Calculated properties

Mo3GeSi2 (P4/mmm)
functional: GGA-PBEsol
unit cell volume (Z = 1): 84.68 Å³

PbSnSe2 (R-3m)
functional: PET-MAD-S 1.6 (machine-learned potential)
unit cell volume (hexagonal axes): 342.7 Å³
number of formula units Z: 3

SbCl5 (P21/c)
functional: r2SCAN+D3(BJ)
unit cell volume (Z = 8): 1315 Å³
volume per atom: 27.40 Å³

OsOI2 (Immm)
functional: HSE06+D3(BJ)
unit cell volume: 185.6 Å³
number of formula units Z: 2

Na3Tl4Pb (I-42d)
functional: r²SCAN
unit cell volume (Z = 4): 895.4 Å³
volume per atom: 27.98 Å³

NSe2O (P-1)
functional: PET-OMat-S+D3(BJ) (machine-learned potential)
unit cell volume (16 atoms): 289.0 Å³
volume per atom: 18.06 Å³

Ca2PbBi2O9 (R-3)
functional: r²SCAN
unit cell volume (hexagonal axes, 84 atoms): 1217 Å³

K2SrOsO6 (Fm-3m)
functional: r²SCAN
unit cell volume (Z = 4): 626.3 Å³
volume per atom: 15.66 Å³

Nd2AuP2O (C2/m)
functional: r²SCAN
unit cell volume: 484.6 Å³
number of formula units Z: 4

PbMg30FeO32 (P4/mmm)
functional: r2SCAN+U
unit cell volume (Z = 1): 618.9 Å³

LiNiOS (R3m)
functional: RPBE
unit cell volume (hexagonal axes, Z = 3): 145.0 Å³
volume per atom: 12.08 Å³

Bi2OS2 (Cmc2_1)
functional: mBEEF
unit cell volume: 463.4 Å³
number of atoms in the cell: 20

Cs3NiF6 (C2/m)
functional: r2SCAN+U
unit cell volume (Z = 2): 405.4 Å³

MnGeTe4 (C2/m)
functional: rVV10
unit cell volume (12 atoms): 332.5 Å³
volume per atom: 27.71 Å³

type-I clathrate Ge (Pm-3n)
functional: r²SCAN
unit cell volume: 1186 Å³
number of atoms in the cell: 46

Co2GeSi (P2_1)
functional: r²SCAN
unit cell volume: 180.0 Å³
number of formula units Z: 4

BaZnO (P4/mmm)
functional: r²SCAN
unit cell volume: 546.2 Å³
number of formula units Z: 9

antiperovskite Sc3InC (Pm-3m)
functional: GGA-PBE
unit cell volume (5 atoms): 94.40 Å³
volume per atom: 18.88 Å³

CaMg2Pd4Sn (R-3m)
functional: r²SCAN
unit cell volume (hexagonal axes): 423.1 Å³
number of formula units Z: 3

AgTaSe3 (Cmcm)
functional: r²SCAN
unit cell volume (Z = 4): 427.6 Å³

KF (Fm-3m)
functional: PBE+D3
unit cell volume (8 atoms): 152.8 Å³
volume per atom: 19.10 Å³

Xe (Fmmm)
functional: DFT-LDA
unit cell volume: 435.4 Å³
number of atoms in the cell: 8

Cs2Rb2Cd4Sb3As (I4mm)
functional: HSE
unit cell volume (24 atoms): 840.0 Å³
volume per atom: 35.00 Å³

Li2TiO3 (C2/c)
functional: rigid-ion Morse (force field)
unit cell volume: 213.8 Å³
number of atoms in the cell: 24
volume per atom: 8.909 Å³